Ba1 Ga2 Li2 Mg2 (R$\bar{3}$m, #166)
functional: r²SCAN
calculated band gap E$_g$: 0.00 eV

Be2 Cu2 O5 (P$\bar{3}$m1, #164)
functional: r²SCAN
volumetric mass density: 4.88 g/cm3
formation energy ΔE$_{cp}$ relative to the most competing phases: 200 meV/atom
energy of cohesion: 4.76 eV per atom
DOS at the Fermi level: 0.09 per eV per atom

Ca1 Fe2 Si2 (I4/mmm, #139), [100] axis strained uniaxially by +1%
functional: TPSS
magnetic moment: 0.63 μ_B/atom

Ge1 Ru3 Zn2 (P2/m, #10)
functional: HSE
electronic DOS in a window of about ±0.4 eV centered on the Fermi energy: 0.753 states/eV per atom

Hg3 Mg1 S2 Se2 (R3m, #160), (0001)-plane biaxial strain: +2%, cell clamped out of plane
functional: WC
calculated band gap E$_g$: 0.00 eV

Cl1 Na1 O2 (C2/c, #15)
functional: HSE06+BSE
binding energy of the lowest zero-momentum exciton: 3.037 eV

Cs2 Li1 Nb1 S4 (P$\bar{1}$, #2)
functional: r²SCAN+rVV10
one-dimensional r.m.s. amplitude of vibration of cesium atoms at 0 K: 0.052 Å
one-dimensional r.m.s. amplitude of vibration of lithium atoms at 0 K: 0.096 Å
one-dimensional r.m.s. amplitude of vibration of niobium atoms at 0 K: 0.042 Å
one-dimensional r.m.s. amplitude of vibration of sulfur atoms at 0 K: 0.064 Å

CaSe2 (I4/mcm)
functional: r²SCAN
calcium electric field gradient (V$_{zz}$): 0.077 ×10²¹ V/m²
EFG asymmetry parameter η at the Ca site: 0.00
size of the Ca NMR quadrupolar coupling C$_Q$: 0.076 MHz
highest Ca NQR frequency: 0.016 MHz
selenium electric field gradient (V$_{zz}$): 55.7 ×10²¹ V/m²
EFG asymmetry parameter η at the Se site: 0.08

S6 Ti3 V1 (R$\bar{3}$, #148)
functional: r²SCAN
C$_{11}$: 155 GPa
C$_{12}$: 27.1 GPa
C$_{13}$: 35.5 GPa
C$_{33}$: 118 GPa
C$_{44}$: 55.3 GPa
C$_{14}$: -2.3 GPa

F5 Fr2 Ni1 (P4/mmm, #123)
functional: r²SCAN+U
energy above the convex hull: 0.0 meV/atom
volumetric mass density: 5.60 g/cm3
SOC-corrected formation energy: -2.516 eV per atom

Al1 Fe1 O5 Sr2 (Ima2, #46)
functional: r²SCAN+U
mean atomic volume: 13.1 Å³/atom

Ba2SrIn2As4 (C2/m), holes
functional: r²SCAN + SOC
remark: The undoped crystal's own electrons and holes change the coefficient by 10 μV/K or more up to 10¹⁸ per cm³ at 600 K and up to 10¹⁹ at 900 K, and the second set's often at heavier doping and lower temperature too. Those values, of which some even have their sign reversed, hang on the gap, and on giving electrons and holes the same relaxation time. r2SCAN usually makes a gap too narrow. HSE06 gives these bands a gap of 0.73 eV
(S²σ/τ)_max at T = 300 K: 7.3 ×10¹⁰ W/(m K² s)
(S²σ/τ)_max at T = 600 K: 20 ×10¹⁰ W/(m K² s)
(S²σ/τ)_max at T = 900 K: 31 ×10¹⁰ W/(m K² s)

NaMg2NpO6 (R3)
functional: HSE
calculated direct band gap: 3.14 eV
calculated band gap including spin-orbit coupling: 2.80 eV
calculated SOC-corrected minimum direct gap: 2.82 eV

Co2FeF6 (P42/mnm)
functional: r²SCAN+U
highest lattice vibrational frequency: 528 cm-1
highest Γ-point LO phonon wavenumber: 527 cm-1
mean phonon frequency: 266 cm-1
Debye temperature from the mean phonon frequency: 511 K
largest gap in the phonon spectrum: 0 cm-1
zero-point vibrational energy: 49.5 meV/atom

Fr1 Li3 S2 (P$\bar{3}$m1, #164)
functional: GGA-PBEsol
C$_{13}$: 6.31 GPa
C$_{33}$: 8.38 GPa
C$_{44}$: 5.77 GPa
Voigt-Reuss-Hill Poisson ratio ν$_{VRH}$: 0.289
longitudinal wave velocity of the polycrystalline aggregate: 2.285 km/s
v$_t$ (polycrystal): 1.245 km/s

C2 F1 K1 O4 Sn1 (P2$_1$/c, #14)
functional: r²SCAN+rVV10
highest lattice vibrational frequency: 1748 cm-1
highest Γ-point LO phonon wavenumber: 1748 cm-1
mean phonon frequency: 486 cm-1
Debye temperature from the mean phonon frequency: 932 K
largest gap in the phonon spectrum: 372 cm-1
zero-point vibrational energy: 90.4 meV/atom

Cu3AuZn3 (P-1)
functional: r²SCAN
Drude plasma energy ħΩ_p: 6.82 eV
root mean square (RMS) electron velocity on the Fermi surface: 9.28 ×10⁵ m/s
resistivity–mean free path product (ρλ): 10.5 ×10⁻¹⁶ Ω m²
ħω_p,min: 6.18 eV
maximum plasma frequency: 7.66 eV
ρλ product along the best axis: 8.87 ×10⁻¹⁶ Ω m²

F5 Mg1 Ti1 (C2/c, #15)
functional: r²SCAN+U
nearest-neighbour bond length d(Ti–F): 1.90 Å
nearest-neighbour bond length d(Mg–F): 1.94 Å

Cu2 Si4 Y3 (C2/m, #12)
functional: r²SCAN
ρλ along the worst axis: 27.8 ×10⁻¹⁶ Ω m²

H6 Li3 Na1 Rb2 (C2, #5)
functional: GGA-PBEsol
remark: doubtful: the cell and its end members may not have kept one structure
ΔE$_{mix}$ vs. Immm RbNa$_2$H$_3$ and Immm RbLi$_2$H$_3$: 12.25 meV/atom

Ge2 Ni1 Ru1 Sr1 (I$\bar{4}$m2, #119)
functional: WC
remark: doubtful: it includes the strain energy of another functional's geometry
formation enthalpy: -0.52 eV per atom

Mg5 Ni3 O8 (R$\bar{3}$m, #166), neutral Ni-on-Mg antisite defect (site 1 of 3), 32-atom supercell
functional: r²SCAN
average outward relaxation of the first-neighbor shell around the defect: 0.009 Å
greatest distance moved by any host atom: 0.014 Å

Bi2MnPd3O8 (P-1)
functional: r²SCAN+U
Drude plasma energy ħΩ_p: 1.98 eV
root mean square (RMS) electron velocity on the Fermi surface: 2.67 ×10⁵ m/s
resistivity–mean free path product (ρλ): 39.8 ×10⁻¹⁶ Ω m²
ħω_p,min: 0.51 eV
maximum plasma frequency: 3.14 eV
ρλ product along the best axis: 18.8 ×10⁻¹⁶ Ω m²

AgIn2AsS2 (I-4m2), S vacancy, in the growth that favours it most
functional: r²SCAN+rVV10 with HSE06 band edges
remark: further charges may be stable
formation energy in the +2 charge state with the Fermi level at the valence band maximum: 1.26 eV
formation energy in the +1 charge state with the Fermi level at the valence band maximum: 1.66 eV
formation energy in the -1 charge state with the Fermi level at the valence band maximum: 2.22 eV
formation energy in the -2 charge state with the Fermi level at the valence band maximum: 3.42 eV

melt-quenched amorphous 69.5Al$_2$O$_3$–30.5ZrO$_2$ (mol%)
functional: r²SCAN with HSE06's shift
remark: a learned potential made the glass
calculated Tauc optical gap: 5.512 eV
refractive index (633 nm): 1.799

double perovskite Ba$_2$YSbO$_6$
functional: r²SCAN
magnetic moment: 0.00 μ_B/atom

C15H9BrCl2O (P-1)
functional: r²SCAN+rVV10
electron density-of-states effective mass: 5.2 mₑ
effective density of states in the conduction band at 300 K: 3e+20 cm^-3
energy distance from the lowest conduction band to the next: 0.38 eV
hole effective mass: 11 mₑ
effective hole mass for density of states calculations: 6.5 mₑ
effective density of states in the valence band at 300 K: 4.1e+20 cm^-3

Pb4 S1 Se4 Sr1 (Immm, #71), (100)-plane biaxial strain: -3%, cell clamped out of plane
functional: GGA-PBEsol
remark: doubtful
directionally averaged hole effective mass (harmonic mean): 0.163 mₑ

N3 Y4 Zn1 (P6$_3$/mmc, #194)
functional: HSE
maximum absolute local magnetic moment on Zn (atomic-sphere integration): 0.12 μB

Ga2 Hf1 Mn1 (Pnma, #62)
functional: r²SCAN
net magnetization: 0.19 T
spin polarization of the density of states at the Fermi level: 0.0 %

Si1 Sn7 (R3m, #160)
functional: GFN1-xTB (tight binding)
lowest optical-branch frequency at the BZ center (negative for an imaginary mode): 21.50 cm-1

4H-SiC, Ba substituting for C, Wyckoff site 2b, x = 1/3, y = 2/3, z = 0.44
functional: r²SCAN with HSE06 band edges
remark: further charges may be stable
PL band width W(300 K) for hole capture by the +1 state: 0.33 eV